Computed values

Ti4CN (I-4m2) | MACE-MPA-0 (machine-learned potential) | unit-cell volume: 157.4 Å³ | number of atoms in the cell: 12 | volume per atom: 13.11 Å³
SrTaNO₂ (C2/m, monoclinic) | PET-MAD-S 1.6 (machine-learned potential) | unit-cell volume: 527.3 Å³ | number of atoms in the cell: 40
C₁₄H₁₄N₄O₆ (P1̄, triclinic) | r2SCAN+D3(BJ) | unit-cell volume: 329.4 Å³ | number of formula units Z: 1 | volume per atom: 8.670 Å³
KHF2 (I4/mcm) | PBE+D3 | unit-cell volume (Z = 4): 221.6 Å³ | volume per atom: 13.85 Å³
KI (Fm-3m) | PET-OMat-S (machine-learned potential) | unit-cell volume (Z = 4): 371.4 Å³ | volume per atom: 46.42 Å³
Cs₄Au₂PBi (Amm2, orthorhombic) | DFT-PBEsol | unit-cell volume: 611.0 Å³ | number of atoms in the cell: 16
MnZn (Pm3̄m, cubic) | MACE-MPA-0 (machine-learned potential) | unit-cell volume: 27.46 Å³ | number of formula units Z: 1 | volume per atom: 13.73 Å³
Cd₃SSeTe (Imm2, orthorhombic) | PET-OMAD-S (machine-learned potential) | unit-cell volume (12 atoms): 346.1 Å³
ZnAu₂PbSn₂ (R3m, rhombohedral) | DFT-PBEsol | unit-cell volume (hexagonal axes, Z = 3): 426.6 Å³ | volume per atom: 23.70 Å³
Ru₂Al₃ (I4/mmm, tetragonal) | DFT-r2SCAN | unit-cell volume: 135.2 Å³ | number of atoms in the cell: 10
UO2F2 (R-3m) | rVV10+SOC | unit-cell volume (hexagonal axes): 233.3 Å³ | number of formula units Z: 3
Cs₂Sr₃Cl₈ (C2/m, monoclinic) | r2SCAN+rVV10 | unit-cell volume: 1009 Å³ | number of atoms in the cell: 26 | volume per atom: 38.79 Å³
Pb2HgO2Cl2 (C2/m) | SevenNet-l3i5 (machine-learned potential) | unit-cell volume: 334.8 Å³ | number of formula units Z: 2
V(SO4)F3 (Pbcn) | r2SCAN+rVV10 | unit-cell volume (36 atoms): 513.4 Å³
SrNiPdBi₂ (P2₁/m, monoclinic) | DFT-r2SCAN | unit-cell volume: 238.7 Å³ | number of formula units Z: 2 | volume per atom: 23.87 Å³
Cu₃AsS₄ (P4̄3m, cubic) | DFT-PBEsol | unit-cell volume (Z = 1): 137.1 Å³ | volume per atom: 17.14 Å³
Li₂Ti₄O₉ (P3̄c1, trigonal) | r2SCAN+rVV10 | unit-cell volume: 298.5 Å³ | number of atoms in the cell: 30 | volume per atom: 9.950 Å³
Ba₂Ag₅Al₅ (Pmmm, orthorhombic) | DFT-r2SCAN | unit-cell volume (Z = 1): 260.5 Å³
PbZn5S4Se2 (P3m1) | BEEF-vdW | unit-cell volume: 283.9 Å³ | number of atoms in the cell: 12
BeB₂O₄ (R3̄, rhombohedral) | DFT-r2SCAN | unit-cell volume (hexagonal axes): 893.3 Å³ | number of atoms in the cell: 126
MnPd₄Zn (P2₁/m, monoclinic) | MACE-MPA-0 (machine-learned potential) (remark: not the ground state) | unit-cell volume (12 atoms): 181.3 Å³ | volume per atom: 15.11 Å³
MgRhZn (Imma, orthorhombic) | DFT-r2SCAN | unit-cell volume (12 atoms): 187.1 Å³ | volume per atom: 15.59 Å³
NiPS (P3m1, trigonal) | DFT (LDA) | unit-cell volume: 39.80 Å³ | number of formula units Z: 1
Ca6GaN5 (P63/mcm) | MACE-MPA-0 (machine-learned potential) | unit-cell volume: 420.3 Å³ | number of atoms in the cell: 24